Computed values

According to r²SCAN + spin-orbit coupling, holes in K2BaMo2O8 (R-3m) (remark: The holes are so heavy that they may hop rather than move in bands, which the calculation assumes) has a Seebeck coefficient at 600 K and a carrier concentration of 1e+18 cm⁻³ of 816 μV/K, a Seebeck coefficient at 600 K and a carrier concentration of 1e+19 cm⁻³ of 618 μV/K, a Seebeck coefficient at 600 K and a carrier concentration of 1e+20 cm⁻³ of 420 μV/K and a Seebeck coefficient at 600 K and a carrier concentration of 1e+21 cm⁻³ of 228 μV/K.
According to HSE06 + spin-orbit coupling, conduction electrons in Cd2SeS (I-42d) has a Seebeck coefficient at 600 K and a carrier concentration of 1e+18 cm⁻³ of -335 μV/K, a Seebeck coefficient at 600 K and a carrier concentration of 1e+19 cm⁻³ of -155 μV/K and a Seebeck coefficient at 600 K and a carrier concentration of 1e+20 cm⁻³ of -48 μV/K.
According to r²SCAN + spin-orbit coupling, holes in LiNbO3-type ZnTiO3 (R3c) has a Seebeck coefficient at 600 K and a carrier concentration of 1e+18 cm⁻³ of 802 μV/K, a Seebeck coefficient at 600 K and a carrier concentration of 1e+19 cm⁻³ of 604 μV/K, a Seebeck coefficient at 600 K and a carrier concentration of 1e+20 cm⁻³ of 407 μV/K and a Seebeck coefficient at 600 K and a carrier concentration of 1e+21 cm⁻³ of 223 μV/K.
According to HSE06 + spin-orbit coupling, electrons in Li5ReN4 (Pmmn) has a Seebeck coefficient at 600 K and a carrier concentration of 1e+18 cm⁻³ of -684 μV/K, a Seebeck coefficient at 600 K and a carrier concentration of 1e+19 cm⁻³ of -486 μV/K, a Seebeck coefficient at 600 K and a carrier concentration of 1e+20 cm⁻³ of -292 μV/K and a Seebeck coefficient at 600 K and a carrier concentration of 1e+21 cm⁻³ of -126 μV/K.
At the r²SCAN + spin-orbit coupling level, conduction electrons in Re2SbO6 (C2/c) (remark: The undoped crystal's own electrons and holes change the coefficient by 10 μV/K or more up to 10²¹ per cm³ at 300 K, up to 10²¹ at 600 K and up to 10²¹ at 900 K, and the second set's often at heavier doping and lower temperature too. Those values hang on the overlap, and on giving electrons and holes the same relaxation time. r2SCAN can close a real gap. HSE06 gives these bands no gap) shows a Seebeck coefficient at 600 K and a carrier concentration of 1e+18 cm⁻³ of -14 μV/K, a Seebeck coefficient at 600 K and a carrier concentration of 1e+19 cm⁻³ of -13 μV/K, a Seebeck coefficient at 600 K and a carrier concentration of 1e+20 cm⁻³ of -13 μV/K and a Seebeck coefficient at 600 K and a carrier concentration of 1e+21 cm⁻³ of -3 μV/K.
At the r²SCAN + spin-orbit coupling level, conduction electrons in Zn2NBr (Pna21) shows a Seebeck coefficient at 600 K and a carrier concentration of 1e+18 cm⁻³ of -400 μV/K, a Seebeck coefficient at 600 K and a carrier concentration of 1e+19 cm⁻³ of -210 μV/K and a Seebeck coefficient at 600 K and a carrier concentration of 1e+20 cm⁻³ of -69 μV/K.
At the r²SCAN + spin-orbit coupling level, hole-type charge carriers in SrCuScSe2S (Cmcm) (remark: The undoped crystal's own electrons and holes change the coefficient by 10 μV/K or more up to 10¹⁸ per cm³ at 900 K, and the second set's often at heavier doping and lower temperature too. Those values hang on the gap, and on giving electrons and holes the same relaxation time. r2SCAN usually makes a gap too narrow. HSE06 gives these bands a gap of 1.57 eV) shows a Seebeck coefficient at 600 K and a carrier concentration of 1e+18 cm⁻³ of 568 μV/K, a Seebeck coefficient at 600 K and a carrier concentration of 1e+19 cm⁻³ of 372 μV/K, a Seebeck coefficient at 600 K and a carrier concentration of 1e+20 cm⁻³ of 199 μV/K and a Seebeck coefficient at 600 K and a carrier concentration of 1e+21 cm⁻³ of 94 μV/K.
According to HSE06 + spin-orbit coupling, conduction electrons in NaInSi2O6 pyroxene has a Seebeck coefficient at 600 K and a carrier concentration of 1e+18 cm⁻³ of -476 μV/K, a Seebeck coefficient at 600 K and a carrier concentration of 1e+19 cm⁻³ of -281 μV/K and a Seebeck coefficient at 600 K and a carrier concentration of 1e+20 cm⁻³ of -112 μV/K.
According to r²SCAN + spin-orbit coupling, hole-type charge carriers in anhydrite II (CaSO4) has a Seebeck coefficient at 600 K and a carrier concentration of 1e+18 cm⁻³ of 813 μV/K, a Seebeck coefficient at 600 K and a carrier concentration of 1e+19 cm⁻³ of 615 μV/K, a Seebeck coefficient at 600 K and a carrier concentration of 1e+20 cm⁻³ of 418 μV/K and a Seebeck coefficient at 600 K and a carrier concentration of 1e+21 cm⁻³ of 227 μV/K.
According to r²SCAN + spin-orbit coupling, electrons in La2GeMoO8 (I-4) has a Seebeck coefficient at 600 K and a carrier concentration of 1e+18 cm⁻³ of -764 μV/K, a Seebeck coefficient at 600 K and a carrier concentration of 1e+19 cm⁻³ of -565 μV/K, a Seebeck coefficient at 600 K and a carrier concentration of 1e+20 cm⁻³ of -367 μV/K and a Seebeck coefficient at 600 K and a carrier concentration of 1e+21 cm⁻³ of -174 μV/K.
According to HSE06 + spin-orbit coupling, hole-type charge carriers in ZnAlSbTe (R3m) has a Seebeck coefficient at 600 K and a carrier concentration of 1e+18 cm⁻³ of 522 μV/K, a Seebeck coefficient at 600 K and a carrier concentration of 1e+19 cm⁻³ of 329 μV/K, a Seebeck coefficient at 600 K and a carrier concentration of 1e+20 cm⁻³ of 160 μV/K and a Seebeck coefficient at 600 K and a carrier concentration of 1e+21 cm⁻³ of 53 μV/K.
At the HSE06 + spin-orbit coupling level, hole-type charge carriers in NbNiAs (Pnma) shows a Seebeck coefficient at 600 K and a carrier concentration of 1e+18 cm⁻³ of 9 μV/K, a Seebeck coefficient at 600 K and a carrier concentration of 1e+19 cm⁻³ of 10 μV/K, a Seebeck coefficient at 600 K and a carrier concentration of 1e+20 cm⁻³ of 17 μV/K and a Seebeck coefficient at 600 K and a carrier concentration of 1e+21 cm⁻³ of 51 μV/K.
At the HSE06 + spin-orbit coupling level, hole-type charge carriers in Ba2GaGeN (P21/m) shows a Seebeck coefficient at 600 K and a carrier concentration of 1e+18 cm⁻³ of 236 μV/K, a Seebeck coefficient at 600 K and a carrier concentration of 1e+19 cm⁻³ of 341 μV/K, a Seebeck coefficient at 600 K and a carrier concentration of 1e+20 cm⁻³ of 167 μV/K and a Seebeck coefficient at 600 K and a carrier concentration of 1e+21 cm⁻³ of 52 μV/K.
At the r²SCAN + spin-orbit coupling level, conduction electrons in Be2GeSiAs4 (I-4) (remark: The undoped crystal's own electrons and holes change the coefficient by 10 μV/K or more up to 10¹⁸ per cm³ at 900 K, and the second set's often at heavier doping and lower temperature too. Those values hang on the gap, and on giving electrons and holes the same relaxation time. r2SCAN usually makes a gap too narrow. HSE06 gives these bands a gap of 1.15 eV) shows a Seebeck coefficient at 600 K and a carrier concentration of 1e+18 cm⁻³ of -445 μV/K, a Seebeck coefficient at 600 K and a carrier concentration of 1e+19 cm⁻³ of -253 μV/K and a Seebeck coefficient at 600 K and a carrier concentration of 1e+20 cm⁻³ of -102 μV/K.
At the DFT-HSE06 level, hole-type charge carriers in TlNdSe2 (R-3m) shows a Seebeck coefficient at 600 K and a carrier concentration of 1e+18 cm⁻³ of 417 μV/K, a Seebeck coefficient at 600 K and a carrier concentration of 1e+19 cm⁻³ of 226 μV/K and a Seebeck coefficient at 600 K and a carrier concentration of 1e+20 cm⁻³ of 82 μV/K.
According to HSE06 + spin-orbit coupling, conduction electrons in BiAl2S4 (P4/nnc) has a Seebeck coefficient at 600 K and a carrier concentration of 1e+18 cm⁻³ of -678 μV/K, a Seebeck coefficient at 600 K and a carrier concentration of 1e+19 cm⁻³ of -479 μV/K, a Seebeck coefficient at 600 K and a carrier concentration of 1e+20 cm⁻³ of -280 μV/K and a Seebeck coefficient at 600 K and a carrier concentration of 1e+21 cm⁻³ of -75 μV/K.
At the HSE06 + spin-orbit coupling level, conduction electrons in Ag2Ga2SeS3 (C2) shows a Seebeck coefficient at 600 K and a carrier concentration of 1e+18 cm⁻³ of -362 μV/K, a Seebeck coefficient at 600 K and a carrier concentration of 1e+19 cm⁻³ of -178 μV/K and a Seebeck coefficient at 600 K and a carrier concentration of 1e+20 cm⁻³ of -55 μV/K.
At the r²SCAN + spin-orbit coupling level, hole-type charge carriers in PtP2O6F2 (P-3) (remark: The holes are so heavy that they may hop rather than move in bands, which the calculation assumes) shows a Seebeck coefficient at 600 K and a carrier concentration of 1e+18 cm⁻³ of 875 μV/K, a Seebeck coefficient at 600 K and a carrier concentration of 1e+19 cm⁻³ of 677 μV/K, a Seebeck coefficient at 600 K and a carrier concentration of 1e+20 cm⁻³ of 478 μV/K and a Seebeck coefficient at 600 K and a carrier concentration of 1e+21 cm⁻³ of 278 μV/K.
At the HSE06 + spin-orbit coupling level, hole-type charge carriers in molybdenite (MoS2) (P63/mmc) shows a Seebeck coefficient at 600 K and a carrier concentration of 1e+18 cm⁻³ of 536 μV/K, a Seebeck coefficient at 600 K and a carrier concentration of 1e+19 cm⁻³ of 340 μV/K, a Seebeck coefficient at 600 K and a carrier concentration of 1e+20 cm⁻³ of 160 μV/K and a Seebeck coefficient at 600 K and a carrier concentration of 1e+21 cm⁻³ of 48 μV/K.
According to HSE06 + spin-orbit coupling, conduction electrons in Sr2Al2O5 (Ima2) has a Seebeck coefficient at 600 K and a carrier concentration of 1e+18 cm⁻³ of -488 μV/K, a Seebeck coefficient at 600 K and a carrier concentration of 1e+19 cm⁻³ of -293 μV/K and a Seebeck coefficient at 600 K and a carrier concentration of 1e+20 cm⁻³ of -121 μV/K.
According to r²SCAN + spin-orbit coupling, hole-type charge carriers in Hf2ZrNiPd3As4 (Pm) (remark: The undoped crystal's own electrons and holes change the coefficient by 10 μV/K or more up to 10²⁰ per cm³ at 300 K, up to 10²¹ at 600 K and up to 10²¹ at 900 K, and the second set's often at heavier doping and lower temperature too. Those values, of which some even have their sign reversed, hang on the overlap, and on giving electrons and holes the same relaxation time. r2SCAN can close a real gap. HSE06 gives these bands no gap) has a Seebeck coefficient at 600 K and a carrier concentration of 1e+18 cm⁻³ of -3 μV/K, a Seebeck coefficient at 600 K and a carrier concentration of 1e+19 cm⁻³ of -2 μV/K, a Seebeck coefficient at 600 K and a carrier concentration of 1e+20 cm⁻³ of 4 μV/K and a Seebeck coefficient at 600 K and a carrier concentration of 1e+21 cm⁻³ of 35 μV/K.
At the r²SCAN + spin-orbit coupling level, conduction electrons in Ba2GeSe2S2 (P21/m) shows a Seebeck coefficient at 600 K and a carrier concentration of 1e+18 cm⁻³ of -570 μV/K, a Seebeck coefficient at 600 K and a carrier concentration of 1e+19 cm⁻³ of -374 μV/K, a Seebeck coefficient at 600 K and a carrier concentration of 1e+20 cm⁻³ of -194 μV/K and a Seebeck coefficient at 600 K and a carrier concentration of 1e+21 cm⁻³ of -67 μV/K.
At the r²SCAN + spin-orbit coupling level, electrons in YWN3 (P21/m) shows a Seebeck coefficient at 600 K and a carrier concentration of 1e+18 cm⁻³ of -539 μV/K, a Seebeck coefficient at 600 K and a carrier concentration of 1e+19 cm⁻³ of -342 μV/K, a Seebeck coefficient at 600 K and a carrier concentration of 1e+20 cm⁻³ of -160 μV/K and a Seebeck coefficient at 600 K and a carrier concentration of 1e+21 cm⁻³ of -42 μV/K.
At the HSE06 + spin-orbit coupling level, holes in PtF4 (Fdd2) (remark: The holes are so heavy that they may hop rather than move in bands, which the calculation assumes) shows a Seebeck coefficient at 600 K and a carrier concentration of 1e+18 cm⁻³ of 845 μV/K, a Seebeck coefficient at 600 K and a carrier concentration of 1e+19 cm⁻³ of 646 μV/K, a Seebeck coefficient at 600 K and a carrier concentration of 1e+20 cm⁻³ of 448 μV/K and a Seebeck coefficient at 600 K and a carrier concentration of 1e+21 cm⁻³ of 248 μV/K.
At the r²SCAN + spin-orbit coupling level, hole-type charge carriers in SrCaAs2O7 (P-1) (remark: The holes are so heavy that they may hop rather than move in bands, which the calculation assumes) shows a Seebeck coefficient at 600 K and a carrier concentration of 1e+18 cm⁻³ of 815 μV/K, a Seebeck coefficient at 600 K and a carrier concentration of 1e+19 cm⁻³ of 617 μV/K, a Seebeck coefficient at 600 K and a carrier concentration of 1e+20 cm⁻³ of 418 μV/K and a Seebeck coefficient at 600 K and a carrier concentration of 1e+21 cm⁻³ of 219 μV/K.
According to r²SCAN + spin-orbit coupling, hole-type charge carriers in Si2BP (I-42d) (remark: The undoped crystal's own electrons and holes change the coefficient by 10 μV/K or more up to 10¹⁸ per cm³ at 600 K and up to 10¹⁹ at 900 K, and the second set's often at heavier doping and lower temperature too. Those values hang on the gap, and on giving electrons and holes the same relaxation time. r2SCAN usually makes a gap too narrow. HSE06 gives these bands a gap of 0.93 eV) has a Seebeck coefficient at 600 K and a carrier concentration of 1e+18 cm⁻³ of 495 μV/K, a Seebeck coefficient at 600 K and a carrier concentration of 1e+19 cm⁻³ of 404 μV/K, a Seebeck coefficient at 600 K and a carrier concentration of 1e+20 cm⁻³ of 222 μV/K and a Seebeck coefficient at 600 K and a carrier concentration of 1e+21 cm⁻³ of 84 μV/K.
According to r²SCAN + spin-orbit coupling, conduction electrons in Ba2ZnF6 (I4/mmm) has a Seebeck coefficient at 600 K and a carrier concentration of 1e+18 cm⁻³ of -518 μV/K, a Seebeck coefficient at 600 K and a carrier concentration of 1e+19 cm⁻³ of -321 μV/K, a Seebeck coefficient at 600 K and a carrier concentration of 1e+20 cm⁻³ of -143 μV/K and a Seebeck coefficient at 600 K and a carrier concentration of 1e+21 cm⁻³ of -38 μV/K.
According to r²SCAN + spin-orbit coupling, hole-type charge carriers in Sr3Ta2O8 (R-3m) has a Seebeck coefficient at 600 K and a carrier concentration of 1e+18 cm⁻³ of 827 μV/K, a Seebeck coefficient at 600 K and a carrier concentration of 1e+19 cm⁻³ of 628 μV/K, a Seebeck coefficient at 600 K and a carrier concentration of 1e+20 cm⁻³ of 430 μV/K and a Seebeck coefficient at 600 K and a carrier concentration of 1e+21 cm⁻³ of 232 μV/K.
At the HSE06 + spin-orbit coupling level, hole-type charge carriers in La2MoO6 (I-42m) shows a Seebeck coefficient at 600 K and a carrier concentration of 1e+18 cm⁻³ of 809 μV/K, a Seebeck coefficient at 600 K and a carrier concentration of 1e+19 cm⁻³ of 611 μV/K, a Seebeck coefficient at 600 K and a carrier concentration of 1e+20 cm⁻³ of 412 μV/K and a Seebeck coefficient at 600 K and a carrier concentration of 1e+21 cm⁻³ of 213 μV/K.
According to HSE06 + spin-orbit coupling, hole-type charge carriers in SrGa2Se4 (Cccm) has a Seebeck coefficient at 600 K and a carrier concentration of 1e+18 cm⁻³ of 681 μV/K, a Seebeck coefficient at 600 K and a carrier concentration of 1e+19 cm⁻³ of 483 μV/K, a Seebeck coefficient at 600 K and a carrier concentration of 1e+20 cm⁻³ of 287 μV/K and a Seebeck coefficient at 600 K and a carrier concentration of 1e+21 cm⁻³ of 105 μV/K.
At the HSE06 + spin-orbit coupling level, holes in SrSn2F6 (C2/c) shows a Seebeck coefficient at 600 K and a carrier concentration of 1e+18 cm⁻³ of 752 μV/K, a Seebeck coefficient at 600 K and a carrier concentration of 1e+19 cm⁻³ of 554 μV/K, a Seebeck coefficient at 600 K and a carrier concentration of 1e+20 cm⁻³ of 355 μV/K and a Seebeck coefficient at 600 K and a carrier concentration of 1e+21 cm⁻³ of 155 μV/K.
According to r²SCAN + spin-orbit coupling, conduction electrons in ZrSe5 (Cmcm) (remark: The undoped crystal's own electrons and holes change the coefficient by 10 μV/K or more up to 10¹⁸ per cm³ at 300 K, up to 10¹⁹ at 600 K and up to 10²⁰ at 900 K, and the second set's often at heavier doping and lower temperature too. Those values hang on the gap, and on giving electrons and holes the same relaxation time. r2SCAN usually makes a gap too narrow. HSE06 gives these bands a gap of 0.19 eV) has a Seebeck coefficient at 600 K and a carrier concentration of 1e+18 cm⁻³ of -44 μV/K, a Seebeck coefficient at 600 K and a carrier concentration of 1e+19 cm⁻³ of -144 μV/K, a Seebeck coefficient at 600 K and a carrier concentration of 1e+20 cm⁻³ of -143 μV/K and a Seebeck coefficient at 600 K and a carrier concentration of 1e+21 cm⁻³ of -35 μV/K.